First-principles data

1. Ca2Pd3CuSi4 (P-4m2): r²SCAN unit cell volume 171.7 Å³, number of atoms in the cell 10
2. La3Al (Pm-3m): GGA-PBE unit cell volume (Z = 1) 123.7 Å³